Simulation summary

IrO2(100) contact to InGaP2(112) [zincblende (110)]; r2SCAN+rVV10 with HSE06 band edges (remark: this method failed a lab check: a barrier's change between two metals on one substrate); Schottky barrier Φ_n: 1.49 eV; Schottky barrier Φ_p: 0.295 eV
Hf(10-11) contact to BaCu2S2(001); r2SCAN+rVV10 with HSE06 band edges (remark: this method failed a lab check: a barrier's change between two metals on one substrate); Schottky barrier Φ_n: 1.06 eV; Schottky barrier Φ_p: 0.97 eV
c-BN(001) contacted by Ta2Ni; r2SCAN with HSE06 band edges (remark: this method failed its lab check); Schottky barrier Φ_n: 2.99 eV; Schottky barrier Φ_p: 2.79 eV
Ag(111)–ML α-In2Se3 (octahedral In down) interface; r2SCAN+rVV10 with HSE06 band edges (remark: this method failed a lab check: a barrier's change between two contacts, against spectra); Schottky barrier Φ_n: -0.519 eV; Schottky barrier Φ_p: 2.06 eV
6H-SiC(0001) contacted by ScGe; r2SCAN with HSE06 band edges (remark: this method failed its lab check); Schottky barrier Φ_n: 1.07 eV; Schottky barrier Φ_p: 1.84 eV
Hf3Si2(110) contact to Sr2Nb2O7(010); r2SCAN+rVV10 with HSE06 band edges (remark: this method failed a lab check: a barrier's change between two metals on one substrate); Schottky barrier Φ_n: -0.01 eV; Schottky barrier Φ_p: 4.06 eV
Fm-3m Ir(100) on R-3c Al6Ge5(11-20); r2SCAN+rVV10 with HSE06 band edges (remark: this method failed a lab check: a barrier's change between two metals on one substrate); Schottky barrier Φ_n: 0.95 eV; Schottky barrier Φ_p: -0.14 eV
AlO0.33N0.78 on top of ML WS2; r2SCAN with hybrid band edges (remark: a learned potential made the glass; this method failed its lab check); CBO (AlO0.33N0.78 − WS2): 1.183 eV; VBO (WS2 − AlO0.33N0.78): 1.091 eV
IrSn2 on O-terminated diamond(110); r2SCAN with HSE06 band edges (remark: this method failed its lab check); Schottky barrier Φ_n: 3.66 eV; Schottky barrier Φ_p: 1.64 eV
Cd2SeTe(001) contacted by PdIn; r2SCAN with HSE06 band edges (remark: this method failed a lab check: a barrier's change between two contacts on one III–V crystal; this method failed a lab check: a barrier's change between two nitrides or other such compounds on Si or Ge); Schottky barrier Φ_n: 0.0138 eV; Schottky barrier Φ_p: 1.08 eV
LaTe(100) contact to K2MgH4(001); r2SCAN+rVV10 with HSE06 band edges (remark: this method failed a lab check: a barrier's change between two metals on one substrate); Schottky barrier Φ_n: 1.97 eV; Schottky barrier Φ_p: 2.64 eV
MoSi2(001) contact to monoclinic HfO2(10-1); r2SCAN+rVV10 with HSE06 band edges (remark: this method failed a lab check: a barrier's change between two metals on one substrate); Schottky barrier Φ_n: 1.71 eV; Schottky barrier Φ_p: 3.96 eV
Hf0.7La0.3O1.59N0.18 on top of GaN; r2SCAN with hybrid band edges (remark: a learned potential made the glass; this method failed a lab check: barrier for electrons); CBO (Hf0.7La0.3O1.59N0.18 − GaN): 1.736 eV
AuSn(10-11) contact to CdCN2(11-20); r2SCAN+rVV10 with HSE06 band edges (remark: this method failed a lab check: a barrier's change between two metals on one substrate); Schottky barrier Φ_n: 1.98 eV; Schottky barrier Φ_p: 1.62 eV
PdSb on 4H-SiC(000-1); r2SCAN with HSE06 band edges (remark: this method failed its lab check); Schottky barrier Φ_n: 1.19 eV; Schottky barrier Φ_p: 1.94 eV
Ho(10-10) contact to Y2SiO5(20-1); r2SCAN+rVV10 with HSE06 band edges (remark: this method failed a lab check: a barrier's change between two metals on one substrate; 4f levels left out); Schottky barrier Φ_n: 1.33 eV; Schottky barrier Φ_p: 5.23 eV